{"formula": "K2Pd3S4", "sg": "Fddd", "xc": "DFT-r2SCAN", "vibrational entropy (50 K) [J/(mol K)]": 47.7, "vibrational entropy (100 K) [J/(mol K)]": 119.7, "vibrational entropy (200 K) [J/(mol K)]": 234.0, "vibrational entropy (298 K) [J/(mol K)]": 314.1, "vibrational entropy (600 K) [J/(mol K)]": 464.4, "vibrational entropy (1000 K) [J/(mol K)]": 577.8}
{"formula": "a-Si0.72Ba0.19Mg0.09O0.545N0.784", "xc": "r²SCAN+rVV10", "remark": "a learned potential made the glass", "vibrational entropy at 300 K [k_B per atom]": 1.83, "zero-point energy [meV/atom]": 95.8}
{"formula": "Ti2WB6", "sg": "P6/mmm, no. 191", "xc": "DFT-r2SCAN", "energy above hull [meV/atom]": 48, "cohesive energy [eV/atom]": 6.87, "states at Fermi level [per eV per atom]": 0.27, "unenhanced Sommerfeld coefficient [mJ/(mol K²)]": 5.67, "density [g/cm³]": 7.46, "formation energy with spin-orbit coupling [eV/atom]": -0.810}
{"formula": "K3Pt4In4", "sg": "I-43m, no. 217", "xc": "a learned potential, harmonic, at constant volume, without any electrons' part, on a structure that the potential relaxed and DFT didn't", "harmonic heat capacity at 298 K by a learned potential [J/(mol K)]": 267}